r²SCAN run on Ca1 In2 P2 in P6₃/mmc, hexagonal finished: average static dielectric constant = 17.1, average polar optical phonon energy ħω_po = 39 meV, mean phonon energy = 22 meV
r²SCAN run on Ba1 N8 Si6 in Imm2, orthorhombic finished: average static dielectric constant = 10.7, average polar optical phonon energy ħω_po = 63 meV, mean phonon energy = 69 meV
r²SCAN run on corundum-type In2O3 in R-3c finished: average static dielectric constant = 11.9, average polar optical phonon energy ħω_po = 68 meV, mean phonon energy = 41 meV